monoclinic Hf3S4Se2 (space group Cm, #8)
functional: r2SCAN+rVV10+SOC
unit cell volume (Z = 2): 420.3 Å³

CaAl2Se2S2 (space group P-4)
functional: PET-OMat-S (machine-learned potential)
volume of the unit cell (14 atoms): 364.6 Å³

orthorhombic Al3PtTaTi (space group Amm2, #38)
functional: r²SCAN
volume of the unit cell: 187.1 Å³
number of atoms in the cell: 12

orthorhombic SnCaBaAs2 (space group Cmc2_1, #36)
functional: PBEsol
cell volume: 588.7 Å³
number of atoms in the cell: 20

1T-GeS2
functional: HSE06+D3
volume of the unit cell: 60.11 Å³
number of formula units Z: 1
volume per atom: 20.04 Å³

monoclinic Sr2BaBr5Cl (space group Pm, #6)
functional: r²SCAN
volume of the unit cell (9 atoms): 275.4 Å³
volume per atom: 30.60 Å³

D022 Al3Ta
functional: r2SCAN+rVV10
unit-cell volume: 124.5 Å³
number of formula units Z: 2

orthorhombic Zr2TeSe (space group Amm2, #38)
functional: r2SCAN+SOC
unit-cell volume: 531.3 Å³
number of formula units Z: 6

AgFeMo2O8 (space group C2/m)
functional: r2SCAN+rVV10
volume of the unit cell (24 atoms): 346.6 Å³
volume per atom: 14.44 Å³

triclinic C2H8ClN5O (space group P-1, #2)
functional: r2SCAN+D4
unit cell volume: 320.2 Å³
number of atoms in the cell: 34

calcio-olivine (Ca2SiO4)
functional: SevenNet-0 (machine-learned potential)
unit-cell volume: 396.0 Å³
number of formula units Z: 4

MgLa2SiO6 (space group R-3)
functional: MACE-MPA-0 (machine-learned potential)
conventional cell volume (hexagonal axes, 30 atoms): 339.3 Å³
volume per atom: 11.31 Å³

Ba2ScIrO3 (space group Cmcm)
functional: r²SCAN
unit-cell volume: 527.2 Å³
number of atoms in the cell: 28
volume per atom: 18.83 Å³

monoclinic wolframite NbScO4
functional: HSE06
unit cell volume (12 atoms): 138.7 Å³

trigonal GaIn2N3 (space group P-3m1, #164)
functional: LDA
conventional cell volume (6 atoms): 67.40 Å³

tetragonal Al4RhSrSi2 (space group P4/mmm, #123)
functional: PET-OMat-S (machine-learned potential)
volume of the conventional unit cell (8 atoms): 150.1 Å³

wurtzite ZnO (space group P6_3mc, #186)
functional: PET-MAD-S 1.6 (machine-learned potential)
cell volume (4 atoms): 47.22 Å³

orthorhombic Cr2ErSmO8 (space group F222, #22)
functional: r2SCAN+U
volume of the unit cell: 640.3 Å³
number of formula units Z: 4

Fe4Pt (space group I4/m)
functional: PET-OMat-S (machine-learned potential)
unit cell volume: 126.5 Å³
number of atoms in the cell: 10
volume per atom: 12.65 Å³

monoclinic GaAl3O6 (space group Cm, #8)
functional: r²SCAN
unit cell volume: 193.8 Å³
number of formula units Z: 2
volume per atom: 9.689 Å³

33R-SiC
functional: MEAM (force field)
unit cell volume (hexagonal axes, 66 atoms): 683.3 Å³
volume per atom: 10.35 Å³

trigonal Au3NiKC6N6 (space group P312, #149)
functional: BEEF-vdW
unit-cell volume: 335.9 Å³
number of atoms in the cell: 17

tetragonal Ag2SrF4 (space group I4/mcm, #140)
functional: r2SCAN+rVV10
cell volume V (Z = 4): 445.5 Å³
volume per atom: 15.91 Å³

monoclinic Pb7GeO8 (space group Cm, #8)
functional: rev-vdW-DF2
unit cell volume (32 atoms): 594.2 Å³

Ga4Al2SbPAs4 (space group C2)
functional: MACE-MPA-0 (machine-learned potential)
conventional cell volume: 574.8 Å³
number of formula units Z: 2

monoclinic AlGaIn3Sb5 (space group Cm, #8)
functional: PBE
unit cell volume: 676.4 Å³
number of formula units Z: 2
volume per atom: 33.82 Å³

tetragonal Ga2In3P5 (space group P4/mmm, #123)
functional: MS1
unit cell volume: 207.2 Å³
number of formula units Z: 1

Pb7Bi4Se13 (space group C2/m)
functional: vdW-DF2
volume of the conventional unit cell: 1604 Å³
number of atoms in the cell: 48

MgZr2Rh (space group P4mm)
functional: r²SCAN
volume of the unit cell (Z = 1): 78.69 Å³

Zr2SeTe3 (space group P3m1)
functional: rev-vdW-DF2
cell volume V: 174.5 Å³
number of formula units Z: 1

cubic Co7Ti4Ge6 (space group Im-3m, #229)
functional: r²SCAN
cell volume (Z = 2): 441.3 Å³
volume per atom: 12.98 Å³

trigonal Bi6Te2S (space group P-3m1, #164)
functional: r2SCAN+D4
volume of the conventional unit cell (9 atoms): 303.2 Å³
volume per atom: 33.69 Å³